Simulation summary

r²SCAN gives SrNiS3 (No. 194) a conventional cell volume (10 atoms) of 202.9 Å³.
GGA-PBEsol gives NbWV4 (No. 216) a cell volume of 342.4 Å³ and a number of formula units Z of 4.
GGA-PBE predicts that Mn3SbBi (No. 166) has a unit-cell volume (hexagonal axes, 30 atoms) of 559.2 Å³.
BEEF-vdW gives Cd2CoC10N4O8H14Cl4 (P-1) a volume of the conventional unit cell of 564.7 Å³ and a number of formula units Z of 1.
r²SCAN gives GdAg4Cd (No. 216) a unit-cell volume (24 atoms) of 481.2 Å³.
GGA-PBEsol gives CuBiC2O6 (No. 148) a volume of the unit cell (hexagonal axes) of 341.9 Å³ and a number of formula units Z of 3.
rev-vdW-DF2 predicts that Sn3SeO6 (P-1) has a unit cell volume of 328.6 Å³ and a number of atoms in the cell of 20.
SevenNet-l3i5 (machine-learned potential) gives Co3PtNi2 (No. 156) a unit-cell volume of 71.45 Å³ and a number of atoms in the cell of 6.
PET-OMAD-S (machine-learned potential) gives W2GeSi3 (No. 38) a conventional cell volume of 165.1 Å³ and a number of formula units Z of 2.
r²SCAN predicts that pyrochlore bismuth zirconate has a cell volume V (Z = 8) of 1233 Å³.
r²SCAN gives CoPtGa2 (No. 123) a conventional cell volume (4 atoms) of 53.12 Å³.
GGA-PBEsol gives ErCuHg2 (No. 216) a conventional cell volume (Z = 4) of 308.5 Å³.